{"compound": "ordered Pt₃Sn₀.₅Ge₀.₅", "space_group": "#123", "method": "r²SCAN", "unit cell volume (8 atoms) [Å³]": 126.1}
{"compound": "ordered Cd₀.₅Hg₀.₅S₀.₅Se₀.₅", "space_group": "#156", "method": "PBEsol+D3", "unit cell volume (4 atoms) [Å³]": 102.3, "volume per atom [Å³]": 25.57}